Calculated properties

PBE gives vanadium(IV) oxide(R) a cell volume of 59.84 Å³ and a number of atoms in the cell of 6.

SevenNet-l3i5 (machine-learned potential) gives cubic lanthanum aluminium oxide a cell volume (Z = 1) of 55.35 Å³.

SevenNet-0 (machine-learned potential) predicts that potassium sodium tungsten oxide (K₃NaW₂O₆) (P-3, #147) has a cell volume of 252.7 Å³, a number of formula units Z of 1 and a volume per atom of 21.05 Å³.

PBE+U gives lithium thallium chromium fluoride (LiTl₂CrF₆) (Fm-3m, #225) a cell volume (Z = 4) of 588.0 Å³.

r²SCAN gives Sn₃PbSe₂S₂ (Cmmm, #65) a cell volume of 423.7 Å³ and a number of formula units Z of 2.

PBEsol predicts that Cd₃Mg₂SeSTe₃ (C222₁, #20) has a cell volume of 1223 Å³ and a number of atoms in the cell of 40.

PBE+U gives vaesite (nickel disulphide) a cell volume (12 atoms) of 198.2 Å³.

PBEsol predicts that intermetallic Ti₄VMo (Amm2, #38) has a cell volume (Z = 2) of 186.5 Å³ and a volume per atom of 15.54 Å³.